Simulation summary

[r2SCAN] YGeO [P4/nmm, No. 129]: total magnetic moment = 0.00 μB per formula unit
[r2SCAN] RuNbO₄ [I4₁md, No. 109]: total magnetic moment = 1.00 μB per formula unit
[r2SCAN+U] Cu2MgPtO4 [Cmmm]: total magnetic moment = 0.00 μB per formula unit
[r2SCAN+rVV10] B₃AsO₆ [R3, No. 146]: total magnetic moment = 0.00 μB per formula unit
[r2SCAN] Ba₃BN₃ [P2₁2₁2₁, No. 19]: total magnetic moment = 0.00 μB per formula unit
[r2SCAN+rVV10] LiLaSiS₄ [Ama2, No. 40]: total magnetic moment = 0.00 μB per formula unit
[r2SCAN+U+rVV10] CuAuF₅ [C2/c, No. 15]: total magnetic moment = 0.00 μB per formula unit
[PBEsol] rutile VO₂ [P4₂/mnm, No. 136]: total magnetic moment = 0.99 μB per formula unit
[r2SCAN] YBiW2O9 [C2/c]: total magnetic moment = 0.00 μB per formula unit
[r2SCAN] MgNi₆In₆ [Immm, No. 71]: total magnetic moment = 0.88 μB per formula unit
[HSE03] AgCuFe₂O₄ [P6̄m2, No. 187] (remark: doubtful: the run may have ended in a false, metastable or unconverged electronic or spin state; other calculations of this phase find no net moment): total magnetic moment = 2.0 μB per formula unit
[r2SCAN] As₈O₁₁ [P1, No. 1]: total magnetic moment = 0.00 μB per formula unit
[PBE0] Ba2BeWO6 [R3m]: total magnetic moment = 0.00 μB per formula unit
[r2SCAN] LuYRuPt [F4̄3m, No. 216]: total magnetic moment = 0.00 μB per formula unit
[r2SCAN] Sc2MoC2N [Immm]: total magnetic moment = 0.00 μB per formula unit
[r2SCAN] ZrAgZn [P6₃/mmc, No. 194]: total magnetic moment = 0.00 μB per formula unit
[PBE+U] LiBiCrO4 [P4322] (remark: another spin order may be lower): total magnetic moment = 2.00 μB per formula unit
[PBE] Lu₃Co₆Ga₂ [Im3̄m, No. 229] (remark: another spin order may be lower): total magnetic moment = 4.67 μB per formula unit
[r2SCAN+rVV10] ZnInGeAs₃ [Cm, No. 8]: total magnetic moment = 0.00 μB per formula unit
[r2SCAN+rVV10] Ti₂SiN₄ [P2₁/c, No. 14]: total magnetic moment = 0.00 μB per formula unit
[r2SCAN] BaLaY₃Si₃O₁₃ [P3̄, No. 147]: total magnetic moment = 0.00 μB per formula unit
[PBE+SOC] RhCu [P-6m2]: total magnetic moment = 0.00 μB per formula unit
[r2SCAN] WNiB [Pnma, No. 62]: total magnetic moment = 0.00 μB per formula unit
[PBE] LiSbO₃ [Fddd, No. 70]: total magnetic moment = 0.00 μB per formula unit
[r2SCAN] VOCl [Pmmn, No. 59] (remark: in its own antiferromagnetic order): total magnetic moment = 0.00 μB per formula unit
[B1WC] LaMnSbO₆ [P312, No. 149] (remark: other calculations of this phase find no net moment): total magnetic moment = 3.00 μB per formula unit
[r2SCAN+rVV10] CdSb₂O₆ [P2, No. 3]: total magnetic moment = 0.00 μB per formula unit
[r2SCAN] MnPd₂Au₃ [Fddd, No. 70]: total magnetic moment = 0.00 μB per formula unit
[r2SCAN] URuGa [P6̄2m, No. 189]: total magnetic moment = 2.0 μB per formula unit
[r2SCAN] B1 ZnO: total magnetic moment = 0.00 μB per formula unit
[HSE06] Pd₆CoAl₂ [Fmmm, No. 69] (remark: not the ground state): total magnetic moment = 2.79 μB per formula unit
[r2SCAN+rVV10] FrFe₂Se₃ [Cmcm, No. 63]: total magnetic moment = 0.00 μB per formula unit